Calculated properties

We ran r2SCAN+U on Cr1 O6 Sb1 Sr2 (P2₁/c, No. 14) and found that its average electron effective mass is 0.74 m_e.

We ran HSE on a missing arsenic atom in As1 In3 Se6 (P-1, No. 2) and found that its (-1/+1) level relative to the valence band maximum is 0.79 eV, its (-1/+1) level's depth below the conduction band minimum is 0.62 eV, its (-3/-1) level relative to the valence band maximum is 1.02 eV and its (-3/-1) level's depth below the conduction band minimum is 0.39 eV.